DFT results

CuGa (P6/mmm) by r²SCAN => elastic stiffness constant C11 188 GPa, elastic stiffness constant C12 91.8 GPa, elastic stiffness constant C13 54.7 GPa, elastic stiffness constant C33 199 GPa, elastic stiffness constant C44 41.2 GPa